We ran r2SCAN with HSE06 band edges on the N_Se defect in monoclinic Cu2CdSiTeSe3 (Cm) (at (0.89, 0, 0.74), Wyckoff 2a) and found that its transition level above valence band (0/-1) is 0.15 eV and its transition level below conduction band (0/-1) is 1.23 eV.
We ran r2SCAN+rVV10 and PBEsol on CsGdHgSe3 (Cmcm) and found that its highest polar longitudinal frequency is 200 cm-1.
When Ca2YbSbO6 (Pc) is calculated with DFT-r2SCAN, the electrons per atom (filled shells, Sb 5p) is 1.1, the band centre from the valence band top (filled shells, Sb 5p) is -4.20 eV, the electrons per atom (filled shells, O 2p) is 5.1 and the band centre from the valence band top (filled shells, O 2p) is -1.91 eV.
When monoclinic Li3Sc2USe6 (C2/m) is calculated with DFT-r2SCAN, the electrons per atom (filled shells, Sc 3d) is 1.6, the electrons per atom (filled shells, U 6d) is 2.1, the electrons per atom (filled shells, U 5f) is 3.2, the band centre from the valence band top (filled shells, U 5f) is -0.31 eV, the electrons per atom (filled shells, Se 4p) is 4.8 and the band centre from the valence band top (filled shells, Se 4p) is -3.49 eV.
We ran the study of adsorption in HSE06+D4 (starting from r2SCAN's structures) on monoclinic NiAuBi3(001) (P21/m) and found that its adsorption energy of H by HSE06+D4 is 0.47 eV, its adsorption energy of CO by HSE06+D4 is -0.14 eV and its adsorption energy of H less that of CO by HSE06+D4 is 0.61 eV.
We ran SOGGA on monoclinic K2AcLaSe4 (P2/m) and found that its formation energy is -1.73 eV/atom.
We ran r2SCAN+rVV10 on triclinic C26H14Cl2N2O4 (P-1) and found that its hole mass (at 4° from the normal to the ac plane) is 1.7 m_e, its hole mass (at 5° from the normal to the bc plane) is 4.8 m_e and its hole mass (at 4° from c) is 8.6 m_e.
We ran DFT-r2SCAN on triclinic CaSi2B2O8 (P-1) and found that its vibrational free energy (50 K) is 108 meV/atom, its vibrational free energy (100 K) is 107 meV/atom, its vibrational free energy (200 K) is 104 meV/atom, its vibrational free energy (298 K) is 95 meV/atom, its vibrational free energy (600 K) is 43 meV/atom and its vibrational free energy (1000 K) is -77 meV/atom.
When CaLaRh2 (Fm-3m) is calculated with DFT-HSE06, the volume is 21.2 Å³/atom.
When orthorhombic Pd8PtBi2 (Immm) is calculated with DFT-r2SCAN, the mean Bader charge (Pd) is -0.13 e, the mean Bader charge (Pt) is -0.28 e and the mean Bader charge (Bi) is 0.67 e.
We ran r2SCAN+U on monoclinic CsPu2F8 (C2/m) and found that its sizes of spin moments (with spin-orbit coupling, Pu) is 3.86 μB and its net spin moment (with spin-orbit coupling) is 8.68 μB per formula unit.
We ran r2SCAN + SOC on electrons in Cs2PdI2Br4 (I4/mmm) (remark: The undoped crystal's own electrons and holes change the coefficient by 10 μV/K or more up to 10¹⁸ per cm³ at 600 K and up to 10¹⁹ at 900 K, and the second set's often at heavier doping and lower temperature too. Those values hang on the gap, and on giving electrons and holes the same relaxation time. r2SCAN usually makes a gap too narrow. HSE06 gives these bands a gap of 1.02 eV) and found that its Seebeck coefficient at 300 K (doping 1e+18 per cm³) is -424 μV/K, its Seebeck coefficient at 300 K (doping 1e+19 per cm³) is -235 μV/K, its Seebeck coefficient at 300 K (doping 1e+20 per cm³) is -99 μV/K and its Seebeck coefficient at 300 K (doping 1e+21 per cm³) is -24 μV/K.